Simulation summary

We ran DFT-r2SCAN on AgCuV2O6 [C2/c] and found that its O 2p electron count per atom (filled states) is 4.8 and its oxygen 2p band centre (filled states only, valence band top at zero) is -4.64 eV.

When VMnAl2 [F-43m] is calculated with HLE17, the calculated band-gap energy is 0.20 eV.

When NaGdMgWO6 [P21] is calculated with r2SCAN+U, the maximum on-site magnetic moment is 6.86 μ_B, the magnetization is 0.00 T and the energy of the lowest non-ferromagnetic order relative to the ferromagnetic state is -1 meV per magnetic atom.

When holes in YSb3S6 [P21/m] is calculated with HSE06 + SOC, the S (300 K, doping 1e+18 cm⁻³) is 550 uV/K, the S (300 K, doping 1e+19 cm⁻³) is 352 uV/K and the S (300 K, doping 1e+20 cm⁻³) is 162 uV/K.